Formula & Symmetry & Theory & Result \\
\hline
CdI2-type hafnium ditelluride & - & DFT-LDA & conventional cell volume 83.07 Å³; number of formula units Z 1; volume per atom 27.69 Å³ \\
CsLi2Sb & Fm-3m & MACE-MPA-0 (machine-learned potential) & volume of the unit cell (16 atoms) 444.0 Å³; volume per atom 27.75 Å³ \\
Al5GaSb5As & P1 & PET-OMAD-S+D3(BJ) (machine-learned potential) & unit cell volume (Z = 1) 323.9 Å³ \\
Ag2CdSnTe2SSe & P1 & r2SCAN meta-GGA & conventional cell volume 238.3 Å³; number of formula units Z 1 \\
NiAg6Al & P4/mmm & r²SCAN+rVV10 & unit cell volume (Z = 1) 126.2 Å³; volume per atom 15.78 Å³ \\
Pb4HgSe5 & I4/mmm & PET-MAD-S 1.6 (machine-learned potential) & conventional cell volume 571.2 Å³; number of formula units Z 2 \\
Pd3AuS4 & P42/m & r2SCAN meta-GGA & unit-cell volume 287.0 Å³; number of atoms in the cell 16 \\
TiP2S6 & Fdd2 & r2SCAN meta-GGA & cell volume 1879 Å³; number of formula units Z 8 \\